First-principles data

When CaCuV2O7 (P2/c) is calculated with r²SCAN+U, the E_f is -2.35 eV atom⁻¹.
When InAl2Cu9 (Immm, No. 71) is calculated with vdW-DF3-opt2 (remark: doubtful: it includes the strain energy of another functional's geometry), the E_f is -0.09 eV atom⁻¹.
We ran DFT (r2SCAN) on La2Pt4CuAl3 (P-4m2) and found that its E_f is -1.06 eV atom⁻¹.
When ScEuLi2F8 (I-4, No. 82) is calculated with DFT (r2SCAN), the E_f is -3.81 eV atom⁻¹.